First-principles data

GGA-PBEsol predicts that Rh₆NiPt (Cmmm) (remark: doubtful: it relaxed to a cell whose proportions differ from the given one's by over 8%) has a cell volume V (Z = 2) of 214.0 Å³.
GGA-PBE gives NaLi₃Ag₂S₃ (Ama2) a unit cell volume (Z = 4) of 700.6 Å³.
GGA-PBEsol predicts that YSc₂InN₄ (P4/mmm) has a cell volume V (8 atoms) of 99.33 Å³.
r²SCAN gives alpha-iron disilicide a cell volume (Z = 1) of 36.67 Å³.
r²SCAN gives Ti₅Ge₄ (Pnma) a volume of the conventional unit cell (36 atoms) of 574.9 Å³ and a volume per atom of 15.97 Å³.
GGA-PBE predicts that Rh₂AlH₂ (I4/mmm) has a unit cell volume of 95.30 Å³, a number of formula units Z of 2 and a volume per atom of 9.530 Å³.
GGA-PBEsol predicts that Hf₂CoZnGe₂ (P3m1) has a unit cell volume (Z = 1) of 93.96 Å³ and a volume per atom of 15.66 Å³.
r²SCAN predicts that orthorhombic BaZn₂As₂ has a unit-cell volume (Z = 4) of 463.4 Å³.
GGA-PBEsol predicts that Al₂PSb (R3m) has a unit cell volume (hexagonal axes) of 301.5 Å³ and a number of formula units Z of 3.
r2SCAN+rVV10 gives silicon monoselenide (Pnma) a cell volume V (8 atoms) of 175.1 Å³.
GGA-PBE predicts that 4H-germanium has a cell volume V (8 atoms) of 191.7 Å³.
r²SCAN gives Ca₃Zn₆Sn₅ (Pmmn) a unit cell volume (Z = 2) of 630.6 Å³.
PET-MAD-S 1.6+D3(BJ) (machine-learned potential) predicts that ScIn₂GaN₄ (Cm) has a volume of the conventional unit cell (16 atoms) of 225.2 Å³.
r²SCAN predicts that ScMg₂Zn (F4̄3m) has a unit cell volume of 312.3 Å³ and a number of atoms in the cell of 16.
AM05 predicts that CaAuAlSi2 (I-4m2) has a unit cell volume of 184.1 Å³ and a number of atoms in the cell of 10.
r²SCAN gives PtNi₅ (P3̄m1) a cell volume V (6 atoms) of 70.04 Å³.
PBEsol+D3 predicts that ordered Zn₀.₂₅Hg₀.₇₅Te (P4̄3m) has a unit-cell volume of 258.8 Å³ and a number of atoms in the cell of 8.
GGA-PBEsol predicts that Ta₂V₂C₃ (P1̄) has a unit cell volume of 77.86 Å³, a number of atoms in the cell of 7 and a volume per atom of 11.12 Å³.
r²SCAN gives Li₃Mg₂NbO₆ (Fddd) a unit cell volume (Z = 8) of 887.0 Å³ and a volume per atom of 9.240 Å³.
r²SCAN gives YSi₅ (P3̄m1) a unit cell volume (Z = 12) of 1453 Å³ and a volume per atom of 20.18 Å³.
r²SCAN predicts that LiMgAgHg (F4̄3m) has a volume of the conventional unit cell of 286.9 Å³ and a number of atoms in the cell of 16.
r²SCAN gives Cs₃TmO₃ (C2/m) a unit cell volume of 741.7 Å³ and a number of formula units Z of 4.
r2SCAN+rVV10 predicts that Ag7TlSe (I4/mmm) has a unit cell volume of 699.5 Å³ and a number of formula units Z of 4.
r2SCAN+rVV10 gives BeCN₂ (Cmc2₁) a conventional cell volume (16 atoms) of 172.8 Å³.
PET-OMat-S (machine-learned potential) gives VTiSi₄ (F222) a unit-cell volume of 323.2 Å³, a number of formula units Z of 4 and a volume per atom of 13.46 Å³.
r²SCAN gives Cs₂AgF₅ (P4/mmm) a conventional cell volume (Z = 1) of 180.7 Å³.
rVV10 predicts that AlBP₂ (P3̄m1) has a conventional cell volume of 114.3 Å³ and a number of formula units Z of 2.
revPBE predicts that Be4B (P4/nmm) has a conventional cell volume of 80.00 Å³ and a number of atoms in the cell of 10.
r²SCAN predicts that Co9O8Cl2 (P-4m2) has a unit cell volume of 249.5 Å³, a number of atoms in the cell of 19 and a volume per atom of 13.13 Å³.
r²SCAN predicts that LiP₄ (C2/m) has a unit cell volume of 384.0 Å³ and a number of atoms in the cell of 20.
r2SCAN+rVV10 gives Sr₂AuSb (Fm3̄m) a volume of the conventional unit cell (16 atoms) of 480.8 Å³ and a volume per atom of 30.05 Å³.
HSE06 gives Y₂ZrNiCu₂Al₃ (Amm2) (remark: doubtful: it relaxed to a cell whose proportions differ from the given one's by over 8%) a cell volume V of 324.4 Å³ and a number of atoms in the cell of 18.